Simulation summary

[r2SCAN+rVV10] PbBeF4 (I-42m): volume of the conventional unit cell = 164.2 Å³, number of formula units Z = 2
[r2SCAN+U] monoclinic Hg₂WO₄ (C2/c): volume of the unit cell = 458.9 Å³, number of formula units Z = 4, volume per atom = 16.39 Å³